rhombohedral LaOF (space group R-3m) was studied in an estimate of Ce³⁺'s light (r2SCAN+U ΔSCF and a learned potential's force constants, scaled to measurement), where its est. Ce(III) 5d-to-4f transition energy in emission equals 3.06 eV.
Within r2SCAN+rVV10, CuPt-ordered InGaAs2 (01-18) (space group R3m, no. 160) (terminated by As over InGaAs, from the bulk band edges) is found to have a surface electron affinity (EA) of 4.88 eV.
La2C (space group R-3m, no. 166) was studied in r2SCAN+rVV10, where its interband ε_2 averaged over 800–2500 nm equals 18.
Al on Zr's site next to Y on Zr's site in monoclinic ZrO2 (space group P21/c) was studied in DFT-HSE06, where its complex binding energy (Fermi energy at mid-gap, positive = bound) equals 0.09 eV and its complex binding energy (Fermi energy at the conduction band edge, positive = bound) equals 0.09 eV.
In3TiCl6 (space group P21/c, no. 14) was studied in r2SCAN+U+rVV10, where its VBM-referenced center of mass of the occupied Cl 3p partial DOS equals -3.51 eV.
Within DFT-r2SCAN, Co20Al3B6 (space group Fm-3m) is found to have a density of states at the Fermi level of 0.86 per eV per atom.
Rb2PbCl4F2 (space group C2/m, no. 12) was studied in r2SCAN+rVV10, where its Cl 3p orbital occupancy per atom equals 5.5, its VBM-referenced center of mass of the occupied Cl 3p partial DOS equals -1.07 eV, its F 2p orbital occupancy per atom equals 5.6 and its VBM-referenced center of mass of the occupied F 2p partial DOS equals -2.13 eV.
HfTiZnIn (space group P4mm, no. 99) was studied in DFT-r2SCAN, where its mean Bader effective charge Q_B of Hf equals 0.87 e, its mean Bader effective charge Q_B of Ti equals 0.99 e, its mean Bader effective charge Q_B of Zn equals -1.05 e and its mean Bader effective charge Q_B of In equals -0.81 e.
MnPdBr6 (space group C2/m, no. 12) was studied in r2SCAN+U+rVV10, where its paramagnetic Curie temperature θ_p equals -191 K.
Ti2SbP (space group P63/mmc, no. 194) was studied in DFT-r2SCAN, where its ħΩ_p equals 2.3 eV, its square root of the mean-square Fermi velocity equals 0.33 ×10⁶ m/s, its ħω_ln equals 25 meV, its ħω̄_2 equals 30 meV, its λ⟨ω²⟩ equals 120 meV² and its phonon energy at 50% of the integrated e-ph coupling strength λ equals 28 meV.
Within DFT-r2SCAN, ScTaAl (space group P4/nmm, no. 129) is found to have a reflectance at 450 nm of 45 %, a reflectance at 550 nm of 56 %, a reflectance at 633 nm of 58 % and a reflectance at 650 nm of 59 %.
RbMnP3O9 (space group Pnma, no. 62) was studied in r2SCAN+U, where its EFG tensor eigenvalue V_zz for Rb equals 3.58 ×10²¹ V/m², its EFG asymmetry parameter η at the Rb site equals 0.83, its magnitude of the Rb quadrupole coupling constant equals 11.6 MHz, its highest-frequency Rb NQR line equals 6.41 MHz, its EFG tensor eigenvalue V_zz for Mn equals -0.69 ×10²¹ V/m² and its EFG asymmetry parameter η at the Mn site equals 0.71.
Within r2SCAN+rVV10, Fm-3m PbTe(100) on C2/c Y2SiO5(10-1) is found to have a work of separation (WoS) of 0.770 J/m², a closest atomic contact across the interface of 2.49 angstrom and an interface dipole of 0.0398 eV.
Within r2SCAN+rVV10, CeAg3Br8 (space group R-3m, no. 166) is found to have an EFG tensor eigenvalue V_zz for Ag of -1.74 ×10²¹ V/m² and an EFG asymmetry parameter η at the Ag site of 0.22.
Within DFT-r2SCAN, AgMg2AlS4 (space group I-42m, no. 121) is found to have a theoretical energy band gap of 2.96 eV.
LaPt9In2 (space group R-3m) was studied in DFT-r2SCAN, where its V/N equals 18.3 A^3/atom.
Within DFT-r2SCAN, Sr3Ga2Si3 (space group Cmcm, no. 63) is found to have a ρλ product along the least favorable axis of 48.7 ×10⁻¹⁶ Ω m².
Within DFT-HSE06, K3V5S10 (space group P1, no. 1) is found to have a theoretical energy band gap of 0.83 eV.
Within DFT-r2SCAN, CaPdGa2Si (space group Cmcm, no. 63) is found to have a Fermi-level DOS projected onto Ca 3d orbitals (per eV per Ca atom) of 0.22, a Fermi-level DOS projected onto Pd 4d orbitals (per eV per Pd atom) of 0.20, a Fermi-level DOS projected onto Ga 4s orbitals (per eV per Ga atom) of 0.071, a Fermi-level DOS projected onto Ga 4p orbitals (per eV per Ga atom) of 0.25 and a Fermi-level DOS projected onto Si 3p orbitals (per eV per Si atom) of 0.28.
Rb2WS4 (space group Pnma) was studied in r2SCAN+rVV10, where its rms displacement of S along the a axis at 298 K equals 0.158 angstrom, its r.m.s. amplitude of vibration of sulfur parallel to the b axis at 298 K equals 0.166 angstrom and its rms thermal displacement of S atoms parallel to c at 298 K equals 0.174 angstrom.
Within r2SCAN+rVV10, a film of cubic TaC (100) on tetragonal BaO2 (001) is found to have a closest atomic contact across the interface of 1.78 angstrom and an interface dipole of 0.711 eV.
Ba2SrSn2As4 (space group C2/m) was studied in r2SCAN+rVV10, where its plasma frequency equals 2.91 eV, its √⟨v_F²⟩ equals 9.04 ×10⁵ m/s, its ρλ equals 52.9 ×10⁻¹⁶ Ω m², its lowest plasma frequency ω_p equals 0.29 eV, its Drude plasma energy (maximum over directions) equals 4.90 eV and its ρ_0λ along the best axis equals 18.7 ×10⁻¹⁶ Ω m².
HfZr3Pd2 (space group P4mm, no. 99) was studied in DFT-HSE06, where its DOS within ~0.2 eV of E_F equals 0.524 states/eV per atom.
Ca3Ti5O12 (space group R-3c, no. 167) was studied in PBEsol+U, on the structure from r2SCAN+U, where its high-frequency relative permittivity equals 4.34.
Within DFT-r2SCAN, Sc5HfAl2 (space group Pbam, no. 55) is found to have an elastic stiffness constant C11 of 143 GPa, an elastic stiffness constant C12 of 22.2 GPa, an elastic stiffness constant C13 of 46.4 GPa, an elastic stiffness constant C22 of 138 GPa, an elastic stiffness constant C23 of 45.7 GPa and an elastic stiffness constant C33 of 120 GPa.
Mg2Si2PSbAs2 (space group C2, no. 5) was studied in AM05 (remark: doubtful: it includes the strain energy of another functional's geometry), where its E_f equals -0.23 eV/atom.
Within DFT-HSE06, C_N in Sr2NbN3 (space group C2/c, no. 15) (4e (0, 0.59, 0.25)) is found to have a (2+/3+) thermodynamic transition level above the valence band edge of 0.90 eV and a (2+/3+) thermodynamic transition level below the conduction band edge of 2.46 eV.
LiTlSr2Br6 (space group R3) was studied in r2SCAN+rVV10, where its effective mass of electrons in the (001) plane equals 0.77 m_0 and its electron m* (∥ c) equals 1.8 m_0.
PtTeSe (space group R3m) was studied in r2SCAN+rVV10, where its mass per unit volume equals 8.97 g/cc, its formation energy ΔE_cp relative to the most competing phases equals 41 meV/atom, its cohesive energy per atom equals 4.17 eV/atom and its N(E_F) equals 0.17 per eV per atom.
Ba2MgAlTe5 (space group Cmc21, no. 36) was studied in r2SCAN+rVV10, where its Fermi-level DOS projected onto Ba 5d orbitals (per eV per Ba atom) equals 0.12, its Fermi-level DOS projected onto Al 3p orbitals (per eV per Al atom) equals 0.035, its Fermi-level DOS projected onto Te 5s orbitals (per eV per Te atom) equals 0.004 and its Fermi-level DOS projected onto Te 5p orbitals (per eV per Te atom) equals 0.82.
Tl2Cu2GeTe4 (space group Fmm2, no. 42) was studied in r2SCAN+rVV10, where its CIELAB lightness L* equals 70, its CIE a* equals 2, its CIELAB b* (+ yellow, − blue) equals -1 and its C* value in CIELAB color space equals 2.
Within SevenNet-l3i5 (machine-learned potential), KInI3 (space group R-3, no. 148) is found to have a K_0 of 8 GPa.